Calculated properties

Formula & Space group & Method & Result \\
\hline
TiVGa & P4/nmm & r²SCAN & unit-cell volume 89.64 Å³; number of formula units Z 2; volume per atom 14.94 Å³ \\
Hf$_2$SnN MAX phase & - & GGA-PBE & unit-cell volume 135.0 Å³; number of formula units Z 2 \\